{"compound": "NbFeSe₂", "space_group": "#14", "method": "rVV10", "conventional cell volume (Z = 4) [Å³]": 326.2}
{"compound": "Sr₅Mg₂Sb₅F", "space_group": "#63", "method": "r2SCAN+rVV10", "unit cell volume [Å³]": 1567, "number of formula units Z": 4, "volume per atom [Å³]": 30.13}
{"compound": "B1 HfN", "method": "PET-OMat-S (machine-learned potential)", "volume of the conventional unit cell [Å³]": 93.18, "number of formula units Z": 4, "volume per atom [Å³]": 11.65}
{"compound": "orthorhombic LaVO₃", "method": "GGA-PBE", "cell volume V (Z = 4) [Å³]": 242.6}
{"compound": "In₄As₃Bi", "space_group": "#38", "method": "r²SCAN", "volume of the conventional unit cell [Å³]": 493.8, "number of formula units Z": 2}
{"compound": "GeSi₁₀C", "space_group": "#156", "method": "HSE12s", "cell volume V [Å³]": 223.0, "number of atoms in the cell": 12}
{"compound": "NaInGeSe₄", "space_group": "#82", "method": "r2SCAN+rVV10", "volume of the conventional unit cell (14 atoms) [Å³]": 385.3, "volume per atom [Å³]": 27.52}
{"compound": "Fe₃Ir₃Ga₂", "space_group": "#129", "method": "r²SCAN", "cell volume V (16 atoms) [Å³]": 211.5}
{"compound": "PtNiSi2", "space_group": "Pmc21", "method": "GGA-PBE", "unit-cell volume [Å³]": 110.2, "number of atoms in the cell": 8}
{"compound": "Nb₅Mo₄Fe", "space_group": "#123", "method": "GGA-PBEsol", "unit cell volume (10 atoms) [Å³]": 158.5, "volume per atom [Å³]": 15.85}
{"compound": "InGaZnO4", "space_group": "Imma", "method": "LDA", "volume of the conventional unit cell [Å³]": 317.1, "number of formula units Z": 4, "volume per atom [Å³]": 11.33}
{"compound": "K₂PdBr₄", "space_group": "#123", "method": "GGA-PBEsol", "cell volume [Å³]": 231.7, "number of formula units Z": 1}
{"compound": "Au3Cu2", "space_group": "R-3m", "method": "GGA-PBEsol", "unit cell volume (hexagonal axes) [Å³]": 225.8, "number of atoms in the cell": 15, "volume per atom [Å³]": 15.05}
{"compound": "Mg₆TeSeO₁₂", "space_group": "#148", "method": "SevenNet-l3i5 (machine-learned potential)", "unit cell volume (hexagonal axes) [Å³]": 663.5, "number of formula units Z": 3}
{"compound": "ordered Sn₀.₂₅Ge₀.₇₅Te", "space_group": "#38", "method": "rVV10", "remark": "doubtful: it relaxed to a cell whose proportions differ from the given one's by over 8%", "unit-cell volume [Å³]": 489.9, "number of atoms in the cell": 16}
{"compound": "CrRu₂Pt₃", "space_group": "#38", "method": "r²SCAN", "conventional cell volume [Å³]": 168.6, "number of atoms in the cell": 12}